formula	symmetry	method	remark	result
Fe4Hf3O12	R3m, No. 160	r2SCAN+U	-	cell volume (hexagonal axes, 57 atoms) 690.8 Å³; volume per atom 12.12 Å³
pyrite FeS2	-	DFT-PBEsol	-	volume of the unit cell 150.8 Å³; number of formula units Z 4
AlB2-type VB2	P6/mmm	DFT (r2SCAN)	-	volume of the unit cell 23.25 Å³; number of atoms in the cell 3
Bi2ThO4F2	I4/mmm	r2SCAN+rVV10	-	volume of the conventional unit cell (Z = 2) 263.2 Å³
Al10CaMn2	Cmcm, No. 63	DFT (r2SCAN)	-	unit-cell volume (Z = 4) 851.2 Å³
CaMnP2Rh	I-4m2, No. 119	hybrid DFT (HSE06)	-	volume of the conventional unit cell 150.9 Å³; number of atoms in the cell 10; volume per atom 15.09 Å³
CTi3	R-3c, No. 167	vdW-DF2	-	unit cell volume (hexagonal axes) 360.4 Å³; number of formula units Z 6
BeCCa	P6_3/mmc, No. 194	DFT (r2SCAN)	-	cell volume 74.10 Å³; number of formula units Z 2
FISn	Pnma, No. 62	rVV10	-	unit cell volume 324.4 Å³; number of atoms in the cell 12; volume per atom 27.03 Å³
CaSnO3	Pnma	DFT (r2SCAN)	-	conventional cell volume (Z = 4) 247.4 Å³
ordered Zr0.5Ti0.5Se2	P2/m, No. 10	r2SCAN+rVV10	-	cell volume V (6 atoms) 143.1 Å³
MoNb	Cmmm, No. 65	DFT (r2SCAN)	-	unit cell volume (Z = 2) 66.64 Å³
Ag3NaTe4Zr	P-43m, No. 215	hybrid DFT (HSE06)	-	unit cell volume (9 atoms) 298.7 Å³
PuZn2	Fd-3m, No. 227	DFT (LDA)	-	conventional cell volume (Z = 8) 407.6 Å³
Hg3ZnS4	R3m	vdW-DF3-opt2	-	cell volume (hexagonal axes) 587.9 Å³; number of formula units Z 3
Ni4O3Se	I-42m, No. 121	DFT (r2SCAN)	-	unit cell volume 186.5 Å³; number of atoms in the cell 16; volume per atom 11.66 Å³
Co3Ni3Pt2	R3m, No. 160	BEEF-vdW	-	unit cell volume (hexagonal axes, Z = 3) 302.8 Å³
NaO5Pb3Pm	P-6, No. 174	DFT (r2SCAN)	-	unit cell volume (10 atoms) 209.5 Å³; volume per atom 20.95 Å³
Cr3Rh7	C2/m	DFT (r2SCAN)	not the ground state	cell volume V 272.2 Å³; number of formula units Z 2; volume per atom 13.61 Å³
KTl4In5Se10	I4/mcm	r2SCAN+rVV10	-	cell volume (80 atoms) 2234 Å³
Fe4MnSi2Ti	R-3m, No. 166	DFT-PBE	-	cell volume V (hexagonal axes) 268.8 Å³; number of formula units Z 3
GdPdPt	Pnma, No. 62	DFT (r2SCAN)	-	unit cell volume 239.3 Å³; number of atoms in the cell 12; volume per atom 19.94 Å³
NiO4V	P2/c, No. 13	PET-OMat-S (machine-learned potential)	-	unit cell volume 125.9 Å³; number of formula units Z 2
Hf2MnIn	P4/mmm	DFT (r2SCAN)	-	volume of the conventional unit cell (4 atoms) 73.75 Å³